orthorhombic Dy3GaO6 (space group Cmc21), 600 K / r²SCAN / phonon thermal conductivity (κph): 3.0 W/m-K / isotope-pure lattice thermal conductivity (LTC): 3.0 W/m-K / κL at 100 nm grain size: 2.3 W/m-K / thermal diffusivity of the lattice: 1.0 mm²/s / isochoric volumetric heat capacity: 2.94 MJ/(m³ K) / heat-capacity-weighted anharmonic phonon linewidth as a percentage of frequency: 4.0
double perovskite La2MgPtO6, 600 K / r²SCAN / phonon thermal conductivity (κph): 2.6 W/m-K / isotope-pure lattice thermal conductivity (LTC): 2.6 W/m-K / κL at 100 nm grain size: 2.1 W/m-K / thermal diffusivity of the lattice: 0.84 mm²/s / isochoric volumetric heat capacity: 3.11 MJ/(m³ K) / heat-capacity-weighted anharmonic phonon linewidth as a percentage of frequency: 4.9
monoclinic Na2TiO3 (space group C2/c), 600 K / r²SCAN / phonon thermal conductivity (κph): 3.9 W/m-K / isotope-pure lattice thermal conductivity (LTC): 3.9 W/m-K / κL at 100 nm grain size: 3.3 W/m-K / thermal diffusivity of the lattice: 1.3 mm²/s / isochoric volumetric heat capacity: 2.91 MJ/(m³ K) / heat-capacity-weighted anharmonic phonon linewidth as a percentage of frequency: 5.0
monoclinic KGdPdO3 (space group C2/m), 300 K / r²SCAN / phonon thermal conductivity (κph): 3.5 W/m-K / isotope-pure lattice thermal conductivity (LTC): 3.6 W/m-K / κL at 100 nm grain size: 2.5 W/m-K / thermal diffusivity of the lattice: 1.5 mm²/s / isochoric volumetric heat capacity: 2.33 MJ/(m³ K) / heat-capacity-weighted anharmonic phonon linewidth as a percentage of frequency: 4.7
orthorhombic Y3O4Cl (space group Cmcm), 600 K / r²SCAN / phonon thermal conductivity (κph): 2.4 W/m-K / isotope-pure lattice thermal conductivity (LTC): 2.4 W/m-K / κL at 100 nm grain size: 2.1 W/m-K / thermal diffusivity of the lattice: 1.0 mm²/s / isochoric volumetric heat capacity: 2.31 MJ/(m³ K) / heat-capacity-weighted anharmonic phonon linewidth as a percentage of frequency: 5.9
orthorhombic VSb2O5 (space group Pnma), 300 K / r²SCAN+U / phonon thermal conductivity (κph): 2.6 W/m-K / isotope-pure lattice thermal conductivity (LTC): 2.6 W/m-K / κL at 100 nm grain size: 2.1 W/m-K / thermal diffusivity of the lattice: 1.2 mm²/s / isochoric volumetric heat capacity: 2.11 MJ/(m³ K) / heat-capacity-weighted anharmonic phonon linewidth as a percentage of frequency: 2.3
monoclinic BaMn2O(PO4)2 (space group C2), 600 K / r²SCAN+U / lattice thermal conductivity (κl) along [100]: 2.2 W/m-K / lattice thermal conductivity along [010]: 1.4 W/m-K / κph ∥ c: 0.80 W/m-K
orthorhombic Ba3PtS2 (space group Immm), 600 K / r²SCAN+rVV10 / lattice thermal conductivity (κl) along [100]: 1.6 W/m-K / lattice thermal conductivity along [010]: 2.0 W/m-K / κph ∥ c: 1.6 W/m-K
monoclinic BaMg2Al2N4 (space group Cm), 600 K / r²SCAN / phonon thermal conductivity (κph): 5.9 W/m-K / isotope-pure lattice thermal conductivity (LTC): 5.9 W/m-K / κL at 100 nm grain size: 4.2 W/m-K / thermal diffusivity of the lattice: 2.0 mm²/s / isochoric volumetric heat capacity: 2.95 MJ/(m³ K) / heat-capacity-weighted anharmonic phonon linewidth as a percentage of frequency: 2.2
Y4TeSe5 (space group C2/m), at 300 K / r²SCAN+rVV10 / lattice thermal conductivity (κl) along [100]: 2.6 W/m-K / lattice thermal conductivity along [010]: 5.0 W/m-K / κph ∥ c: 1.9 W/m-K
AlSb (space group P42/mnm), at 600 K / r²SCAN+rVV10 / phonon thermal conductivity (κph): 7.2 W/m-K / isotope-pure lattice thermal conductivity (LTC): 7.2 W/m-K / κL at 100 nm grain size: 4.6 W/m-K / thermal diffusivity of the lattice: 5.5 mm²/s / isochoric volumetric heat capacity: 1.32 MJ/(m³ K) / heat-capacity-weighted anharmonic phonon linewidth as a percentage of frequency: 1.3
Li3CeSb2 (space group P-3m1), at 600 K / r²SCAN / lattice thermal conductivity (κl) along [100]: 2.2 W/m-K / lattice thermal conductivity along [010]: 2.2 W/m-K / κph ∥ c: 1.9 W/m-K
monoclinic K3BS3 (space group P21/c), 300 K / r²SCAN+rVV10 / lattice thermal conductivity (κl) along [100]: 0.62 W/m-K / lattice thermal conductivity along [010]: 0.68 W/m-K / κph ∥ c: 0.62 W/m-K
triclinic Fe14O15 (space group P-1), 600 K / r²SCAN+U / lattice thermal conductivity (κl) along [100]: 3.0 W/m-K / lattice thermal conductivity along [010]: 3.1 W/m-K / κph ∥ c: 3.1 W/m-K
trigonal Ni2PdF6 (space group P-31m), 600 K / r²SCAN+U / lattice thermal conductivity (κl) along [100]: 4.8 W/m-K / lattice thermal conductivity along [010]: 4.8 W/m-K / κph ∥ c: 3.9 W/m-K
double perovskite NaLa2IrO6, 300 K / r²SCAN / lattice thermal conductivity (κl) along [100]: 2.9 W/m-K / lattice thermal conductivity along [010]: 3.0 W/m-K / κph ∥ c: 3.0 W/m-K